DFT results

rhombohedral CaCN2(01-12) covered by trigonal CaCd2As2(0001) / r2SCAN+rVV10 with HSE06 band edges / valence offset (film less substrate) 2.27 eV / conduction offset (film less substrate) -1.67 eV
cubic KMgH3(110) covered by cubic AlAs(110) / r2SCAN+rVV10 with HSE06 band edges / valence offset (film less substrate) 1.66 eV / conduction offset (film less substrate) 0.0245 eV
C2/m Sc2Si2O7(110) on P-421m AgYTe2(100) / r2SCAN+rVV10 with HSE06 band edges / valence offset (film less substrate) -4.00 eV / conduction offset (film less substrate) 0.95 eV
trigonal Ge2Sb2Te5(0001) covered by cubic BaF2(111), lattice match 2 / r2SCAN+rVV10 with HSE06 band edges / valence offset (film less substrate) -4.69 eV / conduction offset (film less substrate) 3.82 eV